{"compound": "cubic BaF2", "space_group": "Fm-3m, No. 225", "method": "r2SCAN", "conventional cell volume (12 atoms) [Å³]": 237.7}
{"compound": "CrO24P6Sn2Ti3", "space_group": "R3, No. 146", "method": "r2SCAN+U", "unit cell volume (hexagonal axes, Z = 3) [Å³]": 1412}
{"compound": "AgAl14Ga", "space_group": "Amm2, No. 38", "method": "r2SCAN", "cell volume (32 atoms) [Å³]": 515.8, "volume per atom [Å³]": 16.12}
{"compound": "Au2BiSe", "space_group": "R-3m, No. 166", "method": "r2SCAN", "cell volume (hexagonal axes) [Å³]": 275.1, "number of atoms in the cell": 12, "volume per atom [Å³]": 22.93}
{"compound": "Na3PbTi2(CN2)6", "space_group": "R3", "method": "r2SCAN", "conventional cell volume (hexagonal axes) [Å³]": 938.9, "number of atoms in the cell": 72}
{"compound": "CoF7InSr", "space_group": "C2/c, No. 15", "method": "PBE+U", "cell volume V (Z = 4) [Å³]": 552.8}
{"compound": "Al3As2In3PSb3", "space_group": "Cm, No. 8", "method": "CHGNet 0.3.0 (machine-learned potential)", "remark": "doubtful: it relaxed to a cell whose proportions differ from the given one's by over 8%", "unit-cell volume (Z = 2) [Å³]": 681.9}
{"compound": "Nb5Pd", "space_group": "Cmmm, No. 65", "method": "AM05", "unit cell volume (12 atoms) [Å³]": 205.3, "volume per atom [Å³]": 17.11}
{"compound": "CsCl-type TlI", "space_group": "Pm-3m", "method": "r2SCAN+D3", "conventional cell volume (2 atoms) [Å³]": 74.28}
{"compound": "BeNi4Si3Sr", "space_group": "Cmcm, No. 63", "method": "r2SCAN", "conventional cell volume (Z = 4) [Å³]": 497.5, "volume per atom [Å³]": 13.82}
{"compound": "Br3CsZn", "space_group": "Pm-3m, No. 221", "method": "r2SCAN+rVV10", "volume of the conventional unit cell (5 atoms) [Å³]": 145.8}
{"compound": "C6PbSi5", "space_group": "P-4m2, No. 115", "method": "PET-OMat-S (machine-learned potential)", "unit cell volume [Å³]": 139.2, "number of atoms in the cell": 12}
{"compound": "Co2NiRhRu2", "space_group": "Pmm2, No. 25", "method": "PBEsol", "unit cell volume (6 atoms) [Å³]": 72.20}
{"compound": "In2Se3", "space_group": "R3m, No. 160", "method": "r2SCAN+rVV10", "unit cell volume (hexagonal axes) [Å³]": 410.2, "number of formula units Z": 3}
{"compound": "MoO6W", "space_group": "P42_12, No. 90", "method": "PBEsol", "unit cell volume [Å³]": 215.7, "number of formula units Z": 2, "volume per atom [Å³]": 13.48}
{"compound": "ordered Hf0.5Zr0.5NiSi2", "space_group": "Pm, No. 6", "method": "PET-OMat-S (machine-learned potential)", "unit-cell volume (8 atoms) [Å³]": 114.8}
{"compound": "ordered Na0.5Li2.5Ga3.5Al0.5SbTe6", "space_group": "P1, No. 1", "method": "r2SCAN", "cell volume V [Å³]": 838.9, "number of atoms in the cell": 28}
{"compound": "Au2O2Sr", "space_group": "I4_1/amd, No. 141", "method": "r2SCAN+D3(BJ)-ATM", "volume of the unit cell [Å³]": 345.6, "number of formula units Z": 4}
{"compound": "GaLaSb2", "space_group": "C222_1, No. 20", "method": "r2SCAN+rVV10", "unit cell volume [Å³]": 441.6, "number of formula units Z": 4}
{"compound": "Ge2MoSi2Ti", "space_group": "Amm2, No. 38", "method": "r2SCAN", "conventional cell volume [Å³]": 174.5, "number of atoms in the cell": 12}
{"compound": "ordered Na0.5Li0.5NbO3", "space_group": "R3, No. 146", "method": "PBE", "cell volume (hexagonal axes) [Å³]": 352.1, "number of atoms in the cell": 30}
{"compound": "TaV2Si6", "space_group": "C222", "method": "HISS", "unit cell volume (18 atoms) [Å³]": 232.2, "volume per atom [Å³]": 12.90}
{"compound": "CdMgS2", "space_group": "I-42d, No. 122", "method": "r2SCAN", "cell volume V [Å³]": 383.2, "number of formula units Z": 4}
{"compound": "Rh2TcW", "space_group": "P4/mmm, No. 123", "method": "r2SCAN", "conventional cell volume (Z = 1) [Å³]": 56.96, "volume per atom [Å³]": 14.24}
{"compound": "BaSiZn", "space_group": "P-6m2, No. 187", "method": "r2SCAN", "volume of the conventional unit cell [Å³]": 80.19, "number of atoms in the cell": 3}
{"compound": "Y2Ge2O7", "space_group": "C2/m", "method": "AM05", "cell volume V [Å³]": 312.1, "number of formula units Z": 2, "volume per atom [Å³]": 14.19}
{"compound": "BGa3P4", "space_group": "P-4m2, No. 115", "method": "MACE-MPA-0 (machine-learned potential)", "unit cell volume [Å³]": 146.4, "number of atoms in the cell": 8}
{"compound": "Br4ORbTa", "space_group": "C2, No. 5", "method": "rVV10", "cell volume V (14 atoms) [Å³]": 392.2}
{"compound": "rock salt CSi", "method": "PBEsol", "unit-cell volume [Å³]": 65.77, "number of formula units Z": 4}
{"compound": "D022 NbPd3", "space_group": "I4/mmm", "method": "PBEsol", "cell volume [Å³]": 119.6, "number of formula units Z": 2}
{"compound": "Ni6S2Si", "space_group": "I4mm, No. 107", "method": "r2SCAN", "volume of the unit cell [Å³]": 214.8, "number of atoms in the cell": 18}
{"compound": "Ag10O13Si4", "space_group": "P-1, No. 2", "method": "r2SCAN", "conventional cell volume (Z = 2) [Å³]": 734.9}